DFT results

Calculations on the lanthanum iridium rhodium arsenide LaIrRhAs2 [P4/nmm, tetragonal] with r²SCAN yield a unit cell volume (Z = 2) of 187.4 Å³ and a volume per atom of 18.74 Å³.